Simulation summary

When Lu4Zr3O12 (P1) is calculated with r²SCAN (remark: signs depend on the cell's orientation), the electro-optic coefficient r62 is -1.36 pm/V, the electro-optic coefficient r11 is -0.93 pm/V, the electro-optic coefficient r12 is 0.85 pm/V, the electro-optic coefficient r21 is -0.78 pm/V, the electro-optic coefficient r13 is -0.71 pm/V and the electro-optic coefficient r61 is 0.66 pm/V.